First-principles data

Al5Rh6Mn (space group Cmmm) | r²SCAN | volume of the unit cell (Z = 2): 320.0 Å³ | volume per atom: 13.34 Å³
CoCu (space group P-6m2) | PET-OMat-S (machine-learned potential) | volume of the unit cell (2 atoms): 22.69 Å³ | volume per atom: 11.35 Å³
wurtzite AlN (space group P63mc) | rSCAN | volume of the unit cell (Z = 2): 41.63 Å³ | volume per atom: 10.41 Å³
CuBaO2 (space group Pmma) | MACE-MPA-0 (machine-learned potential) | volume of the unit cell (8 atoms): 130.5 Å³
Sr2PbO4-type SnCd2O4 | r²SCAN | volume of the unit cell (Z = 2): 177.6 Å³ | volume per atom: 12.68 Å³
AlInCuMn (space group P4mm) | PET-OMat-S (machine-learned potential) | volume of the unit cell: 60.64 Å³ | number of formula units Z: 1
PdNi3Pt4Si4 (space group I-42m) | PET-OMat-S (machine-learned potential) | volume of the unit cell: 321.3 Å³ | number of atoms in the cell: 24
WV3 (space group Cmcm) | r²SCAN | volume of the unit cell (Z = 4): 222.9 Å³ | volume per atom: 13.93 Å³
Al2PdRu (space group P4/mmm) | r²SCAN | volume of the unit cell: 54.16 Å³ | number of formula units Z: 1
ordered Rb0.75K0.25Cl (space group Pm-3m) | r2SCAN+rVV10 | volume of the unit cell: 272.2 Å³ | number of atoms in the cell: 8
TaScMg2 (space group Pmm2) | PBEsol | volume of the unit cell (4 atoms): 80.47 Å³ | volume per atom: 20.12 Å³
AcY2Se4 (space group Cmcm) | r²SCAN | volume of the unit cell (Z = 4): 783.7 Å³